{"compound": "chalcopyrite MgSiAs2", "space_group": "I-42d", "system": "interstitial As", "method": "r2SCAN with HSE06 band edges", "luminescence band width at 300 K for capture of a hole by the defect with charge -1 [eV]": 0.28}